First-principles data

Calculations on Ga2 In1 Mg2 Ru1 in C2/m with HISS (remark: doubtful: the cell and its end members may not have kept one structure) yield an alloy formation enthalpy from the R-3m parent compounds Mg2RuGa3 and Mg2RuIn3 of 21.08 meV per atom.

Calculations on marcasite-type ruthenium ditelluride with r2SCAN yield a band-gap shift per unit pressure of 9.5 meV/GPa, a theoretical derivative of the band gap with respect to ln V of -1.09 eV, a theoretical change in the smallest direct energy gap per unit volumetric strain of -1.80 eV and a B of 115 GPa.